First-principles data

| Compound | Symmetry | System | Theory | Remark | Defect formation energy at mid-gap [eV] |
|---|---|---|---|---|---|
| tetragonal ordered ZnSn0.5Si0.5As2 | I-4, tetragonal | point defect P_Si, in the growth environment that most promotes this defect | r2SCAN with HSE06 band edges | - | 1.05 |
| orthorhombic BaYCuSe3 | Cmcm, orthorhombic | point defect V_Se, 8f position, fractional coordinates 0, 0.36, 0.56, synthesis conditions most favouring the defect | r2SCAN+rVV10 with HSE06 band edges | further charges may be stable | 2.60 |
| orthorhombic Sr3As4 | Fdd2, orthorhombic | point defect N_As, Wyckoff site 16b, x = 0.09, y = 0.33, z = 0.48, growth conditions minimizing the defect formation energy | r2SCAN+rVV10 with HSE06 band edges | - | 2.41 |
| rhombohedral RbDyS2 | R-3m, rhombohedral | point defect F_S, in the growth environment that most promotes this defect | r2SCAN+rVV10 with HSE06 band edges | - | -0.27 |
| Ca2Hf7O16 | R-3 | Hf on Ca's site, in the growth that favours it most | r2SCAN with HSE06 band edges | - | -1.21 |
| tetragonal ordered Cd0.25Zn0.75Se | P-4m2, tetragonal | point defect H_i, in the growth environment that most promotes this defect | r2SCAN+rVV10 with HSE06 band edges | - | 1.93 |
| Sb2AsS2 | C2/m | As vacancy, in the growth that favours it most | r2SCAN+rVV10 with HSE06 band edges | - | 1.31 |
| orthorhombic Ca4MgSi2N6 | Fddd, orthorhombic | point defect Al_Mg, in the growth environment that most promotes this defect | r2SCAN with HSE06 band edges | - | 0.90 |
| monoclinic Cs3Y(PO4)2 | P21, monoclinic | point defect Y_Cs, 2a (0.33, 0.6, 0.96), allowed μi giving the lowest defect ΔHf | r2SCAN with HSE06 band edges | further charges may be stable | 1.46 |
| cubic YSc3O6 | Ia-3, cubic | point defect H_i, in the growth environment that most promotes this defect | r2SCAN with HSE06 band edges | - | 0.94 |
| ZrCuSiAs-type LaZnAsO | - | point defect V_As, in the growth environment that most promotes this defect | r2SCAN with HSE06 band edges | - | 0.81 |
| tetragonal ordered MgSn0.5Ge0.5P2 | I-4, tetragonal | point defect H_i, in the growth environment that most promotes this defect | r2SCAN with HSE06 band edges | - | 1.52 |
| rhombohedral ordered In0.5Al0.5As | R3m, rhombohedral | point defect H_i, in the growth environment that most promotes this defect | r2SCAN+rVV10 with HSE06 band edges | - | 1.81 |
| monoclinic SrP3 | C2/m, monoclinic | point defect C_P, Wyckoff position 4i (0.33, 0, 0.34), at the chemical potential limit that most favours the defect | r2SCAN with HSE06 band edges | further charges may be stable | 1.99 |
| monoclinic Cu2ZnSiTeS3 | Cm, monoclinic | point defect F_Te, in the growth environment that most promotes this defect | r2SCAN with HSE06 band edges | further charges may be stable | 1.51 |
| MgCd3Te4 | P-43m | Li on Cd's site, in the growth that favours it most | r2SCAN+rVV10 with HSE06 band edges | further charges may be stable | 0.24 |
| GeS | P21/m | interstitial S, in the growth that favours it most | r2SCAN+rVV10 with HSE06 band edges | The perfect crystal gains by a distortion that a defect or a carrier set off in another calculation, so it is probably unstable at 0 K, and these numbers are for the undistorted form | 1.62 |
| zinc-blende GeSi | F-43m | Sn on Ge's site, in the growth that favours it most | r2SCAN with HSE06 band edges | - | 0.59 |
| rhombohedral KZn2(BO3)Cl2 | R32, rhombohedral | point defect S_Cl, in the growth environment that most promotes this defect | r2SCAN with HSE06 band edges | - | 2.05 |
| tetragonal BaAgSeF | P4/nmm, tetragonal | point defect V_Ba, in the growth environment that most promotes this defect | r2SCAN with HSE06 band edges | further charges may be stable | 0.39 |
| CuAu-ordered Ga0.5Al0.5As | P-4m2, tetragonal | point defect Mg_Al, in the growth environment that most promotes this defect | r2SCAN with HSE06 band edges | - | 0.36 |
| rhombohedral MgS | R3m, rhombohedral | point defect Al_Mg, 3a (0, 0, 0.22), allowed μi giving the lowest defect ΔHf | r2SCAN with HSE06 band edges | further charges may be stable | -0.50 |
| tetragonal Ag2MgSnS4 | I-4, tetragonal | point defect V_Ag, Wyckoff position 2c at (0, 0.5, 0.25), growth conditions giving the defect its lowest formation energy | r2SCAN with HSE06 band edges | further charges may be stable | 0.71 |
| CsLiCN2 | P2/c | Sr on Cs's site, in the growth that favours it most | r2SCAN with HSE06 band edges | - | 0.70 |